AgAuNiSn [#156] / rev-vdW-DF2 / conventional cell volume 70.63 Å³ / number of atoms in the cell 4
Hg₂ZnO₃ [#36] / r²SCAN / conventional cell volume (24 atoms) 368.9 Å³ / volume per atom 15.37 Å³